Computed values

formula	symmetry	case	functional	remark	result
SnSSe	C2/c	sheet, 1 layer	r²SCAN+D3(BJ)	-	cleavage energy E_cl 0.29 J m⁻²
Ta2Pt	I4/mmm	-	N12	-	calculated E_gap 0.00 eV
Cu3ScS3	R-3	300 K	r²SCAN	-	50% thermal conductivity accumulation frequency at 100 nm grain size 47 cm^-1; 90% thermal conductivity accumulation frequency at 100 nm grain size 97 cm^-1
CrFe11Si4	P4mm	-	r²SCAN	the magnetic order is undecided	total magnetic moment per atom 0.00 μ_B/atom
tetragonal barium titanate (100) on top of trigonal zirconium diselenide (0001)	-	-	r²SCAN+rVV10	-	shortest nearest-neighbor distance across the interface 3.34 Å
Li2PbI4	C2/m	-	r²SCAN+rVV10 shifted to the HSE06 gap	-	n(0) 2.23; clamped-ion dielectric permittivity ε(∞) 4.97; 589 nm refractive index 2.37; long-wavelength Δn 0.091; birefringence at 589 nm 0.119; Abbe number V_d 11
potassium hexabromoosmate	C2/m	-	HSE06	-	calculated E_gap 1.42 eV
Y3CoNi8	R-3m	-	r²SCAN+SOC	-	spin-only saturation magnetization μ₀M_s 0.19 T
Ag3PdBr8	R-3m	-	r²SCAN+rVV10	-	total magnetic moment per atom 0.14 μ_B/atom
Ba2TmRuO6	Fm-3m	-	r²SCAN	-	bulk elastic modulus 155 GPa
GaV2Cl6	C2/m	-	r²SCAN+U+rVV10	-	m*_h,b 1.5 mₑ; hole effective mass along the a axis 46 mₑ
Y3ZnSn3	C2/m	-	r²SCAN	-	average volume of yttrium atoms by Bader partitioning 18.1 Å3; average volume of zinc atoms by Bader partitioning 20.3 Å3; average volume of tin atoms by Bader partitioning 34.4 Å3